Simulation summary

- orthorhombic Ti2SnO6 (space group C222): rigid-ion Morse (force field) unit cell volume 372.7 Å³, number of atoms in the cell 18
- monoclinic Cd6TeS3Se2 (space group Cm): r2SCAN unit cell volume (Z = 2) 672.6 Å³